According to r2SCAN+rVV10, Rb₅TaS₄F₂ (Amm2) has an electron occupation of the 4p subshell per rubidium atom of 6.0, a DOS-weighted average of E − E_VBM over occupied Rb 4p states of -9.81 eV, an electron occupation of the 5d subshell per tantalum atom of 3.6, a DOS-weighted average of E − E_VBM over occupied Ta 5d states of -2.19 eV, an electron occupation of the 3p subshell per sulfur atom of 4.9 and a DOS-weighted average of E − E_VBM over occupied S 3p states of -1.22 eV. At the r2SCAN+rVV10 level, Ba₂CaTe₃ (P3̄m1) shows an electron density-of-states effective mass of 0.96 m₀, a conduction-band effective DOS at 300 K of 2.4e+19 cm^-3, an energy difference between the first and second conduction bands of 1.29 eV, a hole mass of 0.64 m₀, a density of states effective mass of holes of 0.64 m₀ and a VB effective density of states at 300 K of 1.3e+19 cm^-3. At the PET-OMAD-S (machine-learned potential) level, Zr₅NbC₅ (C2/m) shows a Voigt–Reuss–Hill shear modulus of 122.0 GPa, a Young's modulus E in the Hill approximation of 302.0 GPa, a Poisson's ratio (Hill) of 0.237, a polycrystalline P-wave velocity of 7.207 km s⁻¹, an isotropic aggregate V_S of 4.230 km s⁻¹ and a Debye characteristic temperature from elastic data of 586.6 K. At the SCAN+rVV10 level, Rb₄RhO₄ (C2/m) shows a net spin moment of 0.3 Bohr magnetons per atom.